DFT results

[PBE] ZB indium(III) phosphide: calculated band gap = 0.68 eV; vs expt.: band gap 1.34 eV (298 K)
[LDA] zinc blende ZnO, -1% strain applied along the [001] axis: calculated band gap = 0.67 eV; vs expt.: unstrained ZnO (zinc blende, F-43m): band gap 3.27 eV
[B3LYP] BeZn2S3 (space group P3m1), +3% biaxial strain in the (10-10) plane: calculated band gap = 4.05 eV
[HSE06] BePdS2 (space group P-4m2): calculated band gap = 1.94 eV